Computed values

CrCl3 [C2/m] by optB88-vdW → cell volume V (Z = 4) 357.8 Å³
HfTe2 [P-3m1] by r2SCAN+rVV10 → cell volume V (Z = 1) 92.48 Å³
UAlSi [P-6m2] by DFT-r2SCAN → cell volume V (Z = 4) 244.6 Å³, volume per atom 20.38 Å³
AlTaO4 [P2/c] by MACE-MPA-0 (machine-learned potential) → cell volume V 124.2 Å³, number of formula units Z 2
Nb4CN3 [Cmmm] by DFT-r2SCAN → cell volume V 178.9 Å³, number of formula units Z 2
2H-BaMnO3 [P6_3/mmc] by DFT-PBEsol (remark: not the ground state) → cell volume V (Z = 2) 135.2 Å³, volume per atom 13.52 Å³
low-temperature 4H-SrMnO3 by SevenNet-l3i5+D3(BJ) (machine-learned potential) (remark: not the ground state) → cell volume V (Z = 8) 482.9 Å³
Hf4RuRh3 [Amm2] by DFT-r2SCAN → cell volume V 278.8 Å³, number of formula units Z 2, volume per atom 17.43 Å³
NbWMo2Se8 [Imm2] by GFN1-xTB (tight binding) (remark: doubtful: it relaxed to a cell whose proportions differ from the given one's by over 8%) → cell volume V (Z = 2) 454.1 Å³
TiPt8Zn2 [C2/m] by DFT-r2SCAN → cell volume V (22 atoms) 328.5 Å³
CsIn2SbSe2 [P-4m2] by r2SCAN+rVV10 → cell volume V 202.1 Å³, number of formula units Z 1
CeCuS2 [P21/c] by DFT-r2SCAN → cell volume V (16 atoms) 323.2 Å³, volume per atom 20.20 Å³
MnBiS3 [C2/m] by rev-vdW-DF2 → cell volume V (Z = 4) 432.9 Å³, volume per atom 21.65 Å³
Mn2Fe3Sn3 [Pmmm] by DFT-PBEsol → cell volume V 117.2 Å³, number of atoms in the cell 8, volume per atom 14.65 Å³
SmAgAuGa2 [P4/nmm] by DFT-r2SCAN → cell volume V (Z = 2) 208.3 Å³
La3Rh2 [R-3] by PET-OMat-S (machine-learned potential) → cell volume V (hexagonal axes) 1207 Å³, number of formula units Z 9
Cs2PtI3F3 [Fmm2] by DFT-r2SCAN → cell volume V (36 atoms) 1236 Å³, volume per atom 34.32 Å³
CaGaI3 [Pnma] by DFT-r2SCAN → cell volume V 826.8 Å³, number of atoms in the cell 20
Zr6RhNi [Pm-3] by DFT-r2SCAN → cell volume V 157.6 Å³, number of formula units Z 1
AlCo2Ni [P4/mmm] by PET-OMat-S (machine-learned potential) → cell volume V (Z = 1) 45.51 Å³
A15 Nb3Al [Pm-3n] by SevenNet-0 (machine-learned potential) → cell volume V 141.4 Å³, number of formula units Z 2
Ni2GeSi [Pmn21] by DFT-PBE → cell volume V 103.8 Å³, number of atoms in the cell 8
Cs2HgFBr3 [Immm] by DFT-PBEsol → cell volume V (Z = 2) 470.9 Å³, volume per atom 33.63 Å³
Ca2AgAu2 [P4/mbm] by DFT-r2SCAN → cell volume V 236.4 Å³, number of atoms in the cell 10
BaAg2ZnAl [Imm2] by DFT-r2SCAN → cell volume V (10 atoms) 235.1 Å³
α-Sn [Fd-3m] by LAK → cell volume V (8 atoms) 304.4 Å³
Mg3Hg12NiSe16 [Fmm2] by r2SCAN+rVV10 → cell volume V 3552 Å³, number of formula units Z 4
V2MoIr [P4/mmm] by MACE-MPA-0 (machine-learned potential) → cell volume V (Z = 1) 56.98 Å³, volume per atom 14.25 Å³
SbAs [R3m] by SCAN → cell volume V (hexagonal axes, Z = 3) 153.2 Å³
Nb2AsP [Imm2] by PET-MAD-S 1.6 (machine-learned potential) → cell volume V 134.1 Å³, number of atoms in the cell 8, volume per atom 16.77 Å³
FeRh2In [P4/mmm] by DFT-HSE06 → cell volume V 60.03 Å³, number of atoms in the cell 4
CsPb2InO6 [C2/m] by DFT-r2SCAN → cell volume V (Z = 2) 415.2 Å³, volume per atom 20.76 Å³